{"compound": "Mg2Mn3O7", "space_group": "P-1", "method": "r2SCAN+U", "volume of the conventional unit cell [Å³]": 255.4, "number of atoms in the cell": 24}
{"compound": "fcc Pt", "method": "AM05", "volume of the conventional unit cell [Å³]": 59.72, "number of atoms in the cell": 4, "volume per atom [Å³]": 14.93}
{"compound": "RuGdSi", "space_group": "No. 129", "method": "r2SCAN meta-GGA", "volume of the conventional unit cell (Z = 2) [Å³]": 117.7, "volume per atom [Å³]": 19.62}
{"compound": "Zn4Cu3Ag", "space_group": "No. 123", "method": "r2SCAN+D3(BJ)", "volume of the conventional unit cell (Z = 1) [Å³]": 103.5, "volume per atom [Å³]": 12.94}
{"compound": "Cs2Mg2PAs", "space_group": "P4mm", "method": "PET-OMAD-S (machine-learned potential)", "volume of the conventional unit cell [Å³]": 173.9, "number of formula units Z": 1}
{"compound": "CaCo", "space_group": "P63/mmc", "method": "r2SCAN meta-GGA", "volume of the conventional unit cell [Å³]": 91.36, "number of atoms in the cell": 4}
{"compound": "Mn3W2O8", "space_group": "C2/c", "method": "r2SCAN+U", "volume of the conventional unit cell [Å³]": 669.8, "number of formula units Z": 4}
{"compound": "Co3V9Er2", "space_group": "No. 63", "method": "DFT (PBE)", "volume of the conventional unit cell (56 atoms) [Å³]": 835.5, "volume per atom [Å³]": 14.92}
{"compound": "Al2CuTi2", "space_group": "No. 160", "method": "r2SCAN meta-GGA", "volume of the conventional unit cell (hexagonal axes) [Å³]": 235.9, "number of formula units Z": 3}
{"compound": "SnPb2Se3", "space_group": "No. 164", "method": "MACE-MPA-0 (machine-learned potential)", "volume of the conventional unit cell (6 atoms) [Å³]": 176.1}
{"compound": "MoSnW2S8", "space_group": "No. 25", "method": "GFN1-xTB (tight binding)", "volume of the conventional unit cell (Z = 1) [Å³]": 210.7}
{"compound": "B19 TiPd", "space_group": "Pmma", "method": "rev-vdW-DF2", "volume of the conventional unit cell [Å³]": 61.56, "number of atoms in the cell": 4, "volume per atom [Å³]": 15.39}
{"compound": "K2O", "space_group": "No. 164", "method": "r2SCAN meta-GGA", "remark": "doubtful: it relaxed to a cell whose proportions differ from the given one's by over 8%", "volume of the conventional unit cell [Å³]": 81.51, "number of atoms in the cell": 3}
{"compound": "Ag3Pd", "space_group": "No. 139", "method": "DFT-LDA", "volume of the conventional unit cell (Z = 2) [Å³]": 124.1}
{"compound": "rock-salt ScSe", "method": "WC", "volume of the conventional unit cell (8 atoms) [Å³]": 157.5, "volume per atom [Å³]": 19.69}
{"compound": "CrSi", "space_group": "No. 19", "method": "r2SCAN meta-GGA", "volume of the conventional unit cell (8 atoms) [Å³]": 94.71, "volume per atom [Å³]": 11.84}